DFT results

Formula, Space group, System, measured, Theory, Remark, Result
Co2 Pt1, No. 63, -, -, PBEsol+DMFT, -, electronic heat capacity coefficient γ 61.35 mJ/(mol K²)
Lu2Ta3N4, P63/mmc, -, -, "a learned potential, harmonic, on a structure that the potential relaxed and DFT didn't", -, ratio of the lowest phonon gap's upper edge to its lower (1 if there is no gap) by a learned potential 2.24; zero-point energy by a learned potential 61.1 meV per atom; vibrational entropy at 298 K by a learned potential 198.9 J/(mol K)
Ca1 La1 N4, No. 5, -, -, r2SCAN meta-GGA, -, energy above hull 28 meV/atom; cohesive energy 5.01 eV/atom; states at Fermi level 0.47 per eV per atom; unenhanced Sommerfeld coefficient 6.60 mJ/(mol K²); density 4.67 g/cm³
Ag1 F6 O2 Re2, No. 12, -, -, r2SCAN meta-GGA, -, energy above hull 23 meV/atom; cohesive energy 4.59 eV/atom; states at Fermi level 0.23 per eV per atom; unenhanced Sommerfeld coefficient 5.8 mJ/(mol K²); density 6.61 g/cm³; formation energy with spin-orbit coupling -1.948 eV/atom
Co2 Cu1 Ti3, No. 164, -, -, PBEsol+DMFT, -, electronic heat capacity coefficient γ 27.720 mJ/(mol K²)
Ni3 Pt1, No. 166, sheared by +3% between the [1-100] and [0001] axes, -, PBEsol+DMFT, -, electronic heat capacity coefficient γ 71.84 mJ/(mol K²)
Cs1 Fe1 Mo2 O8, No. 147, -, -, r2SCAN+U, -, isochoric heat capacity (50 K) 64 J/(mol K); isochoric heat capacity (100 K) 124 J/(mol K); isochoric heat capacity (200 K) 192 J/(mol K); isochoric heat capacity (298 K) 228 J/(mol K); isochoric heat capacity (600 K) 274 J/(mol K); isochoric heat capacity (1000 K) 289 J/(mol K)
C16H14K2N6O5, No. 5, -, -, r2SCAN+rVV10, -, vibrational entropy (50 K) 77 J/(mol K); vibrational entropy (100 K) 189 J/(mol K); vibrational entropy (200 K) 370 J/(mol K); vibrational entropy (298 K) 520 J/(mol K); vibrational entropy (600 K) 916 J/(mol K); vibrational entropy (1000 K) 1316 J/(mol K)
BaTiN2, P4/nmm, -, -, "r2SCAN, harmonic, at constant volume", -, harmonic heat capacity at 298 K by r2SCAN 78.8 J/(mol K)
Co1 Ga2 Zr1, No. 63, -, -, r2SCAN meta-GGA, -, energy above hull 0.0 meV/atom; cohesive energy 4.54 eV/atom; states at Fermi level 0.42 per eV per atom; unenhanced Sommerfeld coefficient 3.96 mJ/(mol K²); density 7.92 g/cm³
Sr2Bi2O2S3, C2/m, -, -, "r2SCAN+rVV10, harmonic, at constant volume", -, harmonic heat capacity at 298 K by r2SCAN 203.4 J/(mol K)
Ca2 N2 Ru1, No. 12, -, -, r2SCAN meta-GGA, -, energy above hull 84 meV/atom; cohesive energy 4.74 eV/atom; states at Fermi level 0.38 per eV per atom; unenhanced Sommerfeld coefficient 4.50 mJ/(mol K²); density 4.40 g/cm³
Al1 Mn3 Nb2, No. 194, -, -, r2SCAN meta-GGA, -, energy above hull 0.0 meV/atom; cohesive energy 4.55 eV/atom; states at Fermi level 0.57 per eV per atom; unenhanced Sommerfeld coefficient 7.98 mJ/(mol K²); density 7.07 g/cm³
amorphous As26Te50Se24, -, -, -, r2SCAN+rVV10, a learned potential made the glass, vibrational entropy at 300 K 5.65 k_B per atom; zero-point energy 20.9 meV/atom
TiW2Te2Se4, P3m1, -, -, r2SCAN+rVV10, -, energy above hull 127 meV/atom; cohesive energy 4.73 eV/atom; states at Fermi level 0.24 per eV per atom; unenhanced Sommerfeld coefficient 5.13 mJ/(mol K²); density 7.84 g/cm³; formation energy with spin-orbit coupling -0.542 eV/atom
LaLu2Co2B2O3, I4/mmm, on the lattice of LaY2Co2B2O3, -, PBEsol+DMFT, -, electronic heat capacity coefficient γ 6.82 mJ/(mol K²)
Cu1 In2 Nb1, No. 123, -, -, r2SCAN meta-GGA, -, energy above hull 73 meV/atom; cohesive energy 3.81 eV/atom; states at Fermi level 0.23 per eV per atom; unenhanced Sommerfeld coefficient 2.16 mJ/(mol K²); density 8.91 g/cm³
Pt5Bi2, C2/c, -, -, r2SCAN meta-GGA, -, energy above hull 59 meV/atom; cohesive energy 4.81 eV/atom; states at Fermi level 0.55 per eV per atom; unenhanced Sommerfeld coefficient 8.96 mJ/(mol K²); density 16.74 g/cm³; formation energy with spin-orbit coupling -0.009 eV/atom
ZrIrB4, Pbam, -, -, r2SCAN meta-GGA, -, energy above hull 68 meV/atom; cohesive energy 6.82 eV/atom; states at Fermi level 0.32 per eV per atom; unenhanced Sommerfeld coefficient 4.50 mJ/(mol K²); density 9.34 g/cm³; formation energy with spin-orbit coupling -0.549 eV/atom
TiBr2, P-3m1, -, heat capacity = 78.7 J/(mol K) (298 K), r2SCAN+U+rVV10, -, isochoric heat capacity (50 K) 28.8 J/(mol K); isochoric heat capacity (100 K) 53.1 J/(mol K); isochoric heat capacity (200 K) 67.8 J/(mol K); isochoric heat capacity (298 K) 71.4 J/(mol K); isochoric heat capacity (600 K) 74.1 J/(mol K); isochoric heat capacity (1000 K) 74.4 J/(mol K)
Se4 V5, No. 87, P = 12 GPa, -, PBEsol+DMFT, -, electronic heat capacity coefficient γ 18.963 mJ/(mol K²)
Gd2Sc2Ga2O, I4/mmm, -, -, r2SCAN meta-GGA, -, energy above hull 0.0 meV/atom; cohesive energy 4.94 eV/atom; states at Fermi level 0.34 per eV per atom; unenhanced Sommerfeld coefficient 5.67 mJ/(mol K²); density 6.46 g/cm³
HfNbRh6, P-6m2, -, -, r2SCAN meta-GGA, -, energy above hull 41 meV/atom; cohesive energy 6.33 eV/atom; states at Fermi level 0.85 per eV per atom; unenhanced Sommerfeld coefficient 15.92 mJ/(mol K²); density 12.5 g/cm³; formation energy with spin-orbit coupling -0.647 eV/atom
HgGa2S2, Pnnm, -, -, "PET-MAD, harmonic, at constant volume, on a structure that the potential relaxed and DFT didn't", -, harmonic heat capacity at 298 K by a learned potential 115.0 J/(mol K)